Calculated properties

We ran r²SCAN on YPd2In (space group P63/mmc) and found that its In 5p electron count per atom (filled states) is 2.1 and its In 5p-band center vs. EF (occupied states) is -2.78 eV.
We ran r2SCAN+U on InAlCr2O6 (space group R3) and found that its Cr 3d electron count per atom (filled states) is 4.1, its occupied Cr 3d band center relative to the valence band maximum is -2.14 eV, its O 2p electron count per atom (filled states) is 5.0 and its occupied O 2p band center relative to the valence band maximum is -3.39 eV.
When Sr₂Pt₂Au intermetallic (space group C2/c) is calculated with r²SCAN, the Pt 5d electron count per atom (filled states) is 9.4, the Pt 5d-band center vs. EF (occupied states) is -2.74 eV, the Au 5d electron count per atom (filled states) is 9.8 and the Au 5d-band center vs. EF (occupied states) is -4.51 eV.
We ran r²SCAN on Y₂CoNiGa₄ intermetallic (space group Amm2) and found that its Ga 4s electron count per atom (filled states) is 1.1, its Ga 4s-band center vs. EF (occupied states) is -6.61 eV, its Ga 4p electron count per atom (filled states) is 2.3 and its Ga 4p-band center vs. EF (occupied states) is -2.90 eV.
We ran r²SCAN on Y₅ScIn₄ intermetallic (space group P4/mmm) and found that its In 5p electron count per atom (filled states) is 2.3 and its In 5p-band center vs. EF (occupied states) is -2.09 eV.
When CoIn₂Sn intermetallic (space group Cmcm) is calculated with r²SCAN, the Co 3d electron count per atom (filled states) is 8.0, the Co 3d-band center vs. EF (occupied states) is -1.69 eV, the In 5s electron count per atom (filled states) is 1.2, the In 5s-band center vs. EF (occupied states) is -5.33 eV, the In 5p electron count per atom (filled states) is 1.9 and the In 5p-band center vs. EF (occupied states) is -3.32 eV.
We ran r²SCAN on Ag7Ga (space group Fm-3m) and found that its Ag 4d electron count per atom (filled states) is 9.9, its Ag 4d-band center vs. EF (occupied states) is -4.90 eV, its Ga 4s electron count per atom (filled states) is 1.5, its Ga 4s-band center vs. EF (occupied states) is -6.38 eV, its Ga 4p electron count per atom (filled states) is 2.7 and its Ga 4p-band center vs. EF (occupied states) is -3.26 eV.
We ran r2SCAN+rVV10 on thallium silver lutetium chloride (Tl₂AgLuCl₆) (space group P1̄) and found that its Tl 6s electron count per atom (filled states) is 2.0, its occupied Tl 6s band center relative to the valence band maximum is -3.46 eV, its Tl 6p electron count per atom (filled states) is 0.7, its Ag 4d electron count per atom (filled states) is 9.9, its occupied Ag 4d band center relative to the valence band maximum is -1.54 eV and its Lu 5d electron count per atom (filled states) is 1.8.
When TiNb₂Ga intermetallic (space group P4/mmm) is calculated with r²SCAN, the Ga 4p electron count per atom (filled states) is 2.5 and the Ga 4p-band center vs. EF (occupied states) is -2.60 eV.
When Pd₈Cu₂Ga intermetallic (space group C2/m) is calculated with r²SCAN, the Pd 4d electron count per atom (filled states) is 9.3, the Pd 4d-band center vs. EF (occupied states) is -2.61 eV, the Cu 3d electron count per atom (filled states) is 9.8, the Cu 3d-band center vs. EF (occupied states) is -2.03 eV, the Ga 4s electron count per atom (filled states) is 1.2 and the Ga 4s-band center vs. EF (occupied states) is -6.98 eV.
We ran r2SCAN+rVV10 on HgSiPH (space group P3m1) and found that its Hg 5d electron count per atom (filled states) is 10, its occupied Hg 5d band center relative to the valence band maximum is -5.28 eV, its Si 3p electron count per atom (filled states) is 2.5, its P 3p electron count per atom (filled states) is 3.7, its occupied P 3p band center relative to the valence band maximum is -3.41 eV and its H 1s electron count per atom (filled states) is 1.1.
We ran r²SCAN on chromium gold gallium carbide (Cr₄AuGaC₂) (space group P6̄m2) and found that its Cr 3d electron count per atom (filled states) is 5.0, its Cr 3d-band center vs. EF (occupied states) is -2.46 eV, its Au 5d electron count per atom (filled states) is 9.6, its Au 5d-band center vs. EF (occupied states) is -4.58 eV, its Ga 4s electron count per atom (filled states) is 1.2 and its Ga 4s-band center vs. EF (occupied states) is -6.37 eV.
When Ti₃Fe₄Al intermetallic (space group P4/mmm) is calculated with r²SCAN, the Ti 3d electron count per atom (filled states) is 2.9, the Ti 3d-band center vs. EF (occupied states) is -1.96 eV, the Fe 3d electron count per atom (filled states) is 7.0, the Fe 3d-band center vs. EF (occupied states) is -1.43 eV, the Al 3p electron count per atom (filled states) is 2.4 and the Al 3p-band center vs. EF (occupied states) is -3.35 eV.
When MnRh3Al2 (space group P-3m1) is calculated with r²SCAN, the Mn 3d electron count per atom (filled states) is 5.5, the Mn 3d-band center vs. EF (occupied states) is -2.78 eV, the Rh 4d electron count per atom (filled states) is 8.5, the Rh 4d-band center vs. EF (occupied states) is -2.84 eV, the Al 3p electron count per atom (filled states) is 2.1 and the Al 3p-band center vs. EF (occupied states) is -3.96 eV.
We ran r²SCAN on Nb₄Ir₅Al intermetallic (space group P4/mmm) and found that its Nb 4d electron count per atom (filled states) is 4.1, its Nb 4d-band center vs. EF (occupied states) is -2.74 eV, its Ir 5d electron count per atom (filled states) is 7.9, its Ir 5d-band center vs. EF (occupied states) is -3.27 eV, its Al 3p electron count per atom (filled states) is 2.2 and its Al 3p-band center vs. EF (occupied states) is -4.79 eV.
We ran r²SCAN on ScCoRhSn intermetallic (space group F4̄3m) and found that its Sn 5s electron count per atom (filled states) is 1.3, its Sn 5s-band center vs. EF (occupied states) is -8.57 eV, its Sn 5p electron count per atom (filled states) is 3.1 and its Sn 5p-band center vs. EF (occupied states) is -3.70 eV.
We ran r²SCAN on Nb6RhSn (space group Pm-3) and found that its Nb 4d electron count per atom (filled states) is 4.3, its Nb 4d-band center vs. EF (occupied states) is -2.20 eV, its Rh 4d electron count per atom (filled states) is 8.1, its Rh 4d-band center vs. EF (occupied states) is -3.21 eV, its Sn 5s electron count per atom (filled states) is 1.2 and its Sn 5s-band center vs. EF (occupied states) is -8.82 eV.
When cesium nickel fluoride (Cs₂Ni₃F₈) (space group C2/m) is calculated with r2SCAN+U, the Cs 5p electron count per atom (filled states) is 6.0, the occupied Cs 5p band center relative to the valence band maximum is -5.97 eV, the Ni 3d electron count per atom (filled states) is 8.1, the occupied Ni 3d band center relative to the valence band maximum is -1.78 eV, the F 2p electron count per atom (filled states) is 5.8 and the occupied F 2p band center relative to the valence band maximum is -2.84 eV.
When lanthanum aluminum silicide (La₃Al₄Si₆) (space group P3̄m1) is calculated with r²SCAN, the La 5d electron count per atom (filled states) is 2.2, the La 5d-band center vs. EF (occupied states) is -2.65 eV, the La 4f electron count per atom (filled states) is 0.2, the La 4f-band center vs. EF (occupied states) is -1.84 eV, the Al 3p electron count per atom (filled states) is 1.9 and the Al 3p-band center vs. EF (occupied states) is -4.72 eV.
We ran r²SCAN on YRh₂Al₃ intermetallic (space group P6/mmm) and found that its Y 4d electron count per atom (filled states) is 1.9, its Y 4d-band center vs. EF (occupied states) is -2.13 eV, its Rh 4d electron count per atom (filled states) is 8.5, its Rh 4d-band center vs. EF (occupied states) is -2.72 eV, its Al 3p electron count per atom (filled states) is 2.2 and its Al 3p-band center vs. EF (occupied states) is -3.51 eV.
When lithium thallium copper chloride (LiTl₂CuCl₄) (space group Fddd) is calculated with r2SCAN+rVV10, the Tl 6s electron count per atom (filled states) is 1.9, the occupied Tl 6s band center relative to the valence band maximum is -4.59 eV, the Tl 6p electron count per atom (filled states) is 0.7, the Cu 3d electron count per atom (filled states) is 9.8, the occupied Cu 3d band center relative to the valence band maximum is -0.54 eV and the Cl 3p electron count per atom (filled states) is 5.6.
We ran r²SCAN on Ni2PtCu2Ga2 (space group C2/m) and found that its Ni 3d electron count per atom (filled states) is 8.9, its Ni 3d-band center vs. EF (occupied states) is -1.65 eV, its Pt 5d electron count per atom (filled states) is 9.0, its Pt 5d-band center vs. EF (occupied states) is -3.74 eV, its Cu 3d electron count per atom (filled states) is 9.7 and its Cu 3d-band center vs. EF (occupied states) is -3.15 eV.
We ran r²SCAN on NiPt3 (space group R-3m) and found that its Ni 3d electron count per atom (filled states) is 8.6, its Ni 3d-band center vs. EF (occupied states) is -2.36 eV, its Pt 5d electron count per atom (filled states) is 9.0 and its Pt 5d-band center vs. EF (occupied states) is -3.43 eV.
When MnTaTe4 (space group P-3m1) is calculated with r2SCAN+rVV10, the Mn 3d electron count per atom (filled states) is 5.5, the Mn 3d-band center vs. EF (occupied states) is -3.50 eV, the Ta 5d electron count per atom (filled states) is 4.0, the Ta 5d-band center vs. EF (occupied states) is -2.87 eV, the Te 5s electron count per atom (filled states) is 1.9 and the Te 5s-band center vs. EF (occupied states) is -11.56 eV.